Formula & Symmetry & Method & Result \\
\hline
SbSe2S3F & P1 & r²SCAN+D3(BJ) & lowest zone-centre optic mode frequency (negative when imaginary) 33.15 cm⁻¹ \\
H₃NiO₇STb & Pnma, #62 & r²SCAN+U & bulk modulus K 83 GPa \\